[r2SCAN] monoclinic Y2Fe2Si2B [No. 12]: bulk modulus = 101 GPa